DFT results

According to BEEF-vdW, Zn2GeSiSb3As (space group P1) has a formation energy of -0.03 eV atom⁻¹.
According to r²SCAN+rVV10, NaEuCl4 (sodium europium chloride) (space group P2/c) has a formation energy of -2.25 eV atom⁻¹.
At the DFT-r2SCAN level, LaCo2As2 (lanthanum cobalt arsenide) (space group I4/mmm) shows a formation energy of -0.76 eV atom⁻¹.
At the DFT-PBEsol level, Au2SiSe3 (space group Cmc2_1) shows a formation energy of -0.14 eV atom⁻¹.
According to r²SCAN+rVV10, CsLiPu2Se4 (space group Cmcm) has a formation energy of -1.79 eV atom⁻¹.
At the DFT-PBEsol level, Ag3Rh3Ir6Al4 (space group Cm) shows a formation energy of -0.17 eV atom⁻¹.
According to r²SCAN+rVV10, C13H13NO2 (space group Cc) has a formation energy of -0.13 eV atom⁻¹.
At the r²SCAN+rVV10 level, C3N (space group Cmmm) shows a formation energy of 0.01 eV atom⁻¹.
At the r²SCAN+SOC level, LaPdSn2 (space group Cmcm) shows a formation energy of -0.85 eV atom⁻¹.
According to DFT-r2SCAN, L12 Mg3In (space group Pm-3m) has a formation energy of -0.11 eV atom⁻¹.
According to DFT-PBEsol, intermetallic PdSn3 (space group Cmce) has a formation energy of -0.33 eV atom⁻¹.
According to HSE06+D3, monoclinic HfO2 has a formation energy of -3.69 eV atom⁻¹. When it is measured, the formation enthalpy is -1144 kJ/mol (monoclinic).
At the DFT-r2SCAN level, ScHf2Zn6 (space group P6/mmm) shows a formation energy of -0.32 eV atom⁻¹.
According to AM05, PNbO4 (space group C2/c) (remark: doubtful: it includes the strain energy of another functional's geometry) has a formation energy of -2.02 eV atom⁻¹.
At the DFT-r2SCAN level, NbAs2 (space group C2/m) shows a formation energy of -0.62 eV atom⁻¹.
At the DFT-r2SCAN level, intermetallic PtCu2Au5 (space group Pbam) shows a formation energy of -0.04 eV atom⁻¹.
According to DFT-r2SCAN, Dy2GeO5 (space group C2/c) has a formation energy of -3.20 eV atom⁻¹.
At the r²SCAN+rVV10 level, C14H14FeO7 (space group P2_1) shows a formation energy of -0.38 eV atom⁻¹.
According to r²SCAN+rVV10, Hg2Tl6Se2S (space group C2/m) has a formation energy of -0.29 eV atom⁻¹.
At the r²SCAN+rVV10 level, C8H11FN6O7 (space group Cc) shows a formation energy of -0.54 eV atom⁻¹.
At the DFT-r2SCAN level, Hf2ReAl (space group Fm-3m) shows a formation energy of -0.41 eV atom⁻¹.
According to PET-OMat-S+D3(BJ) (machine-learned potential), GaAl3AsSb3 (space group R3m) has a formation energy of -0.13 eV atom⁻¹.
According to DFT-r2SCAN, intermetallic ZrGa (space group Fm-3m) has a formation energy of -0.37 eV atom⁻¹.
At the MS-PBEl level, intermetallic TiNb2Ru4Al (space group R-3m) shows a formation energy of -0.64 eV atom⁻¹.
At the DFT-r2SCAN level, intermetallic Sr3Mg2In9 (space group Immm) shows a formation energy of -0.44 eV atom⁻¹.
At the DFT-r2SCAN level, BaLaPd2 (space group Amm2) shows a formation energy of -0.66 eV atom⁻¹.
According to PET-OMat-S (machine-learned potential), Ga4Al4P5As3 (space group Pmm2) has a formation energy of -0.47 eV atom⁻¹.
According to DFT-r2SCAN, intermetallic Pd2PtAg6 (space group C2/m) has a formation energy of -0.05 eV atom⁻¹.
According to DFT-r2SCAN, K2GeSi3O9 (space group P6_3/m) has a formation energy of -2.66 eV atom⁻¹.
At the r²SCANh level, Cs2FeO4 (space group Pnma) shows a formation energy of -1.48 eV atom⁻¹.
According to r²SCAN+rVV10, Rb2PtAs2 (rubidium platinum arsenide) (space group Cmcm) has a formation energy of -0.60 eV atom⁻¹.
At the DFT-r2SCAN level, MnAuSe2 (manganese gold selenide) (space group P6_3/mmc) shows a formation energy of -0.48 eV atom⁻¹.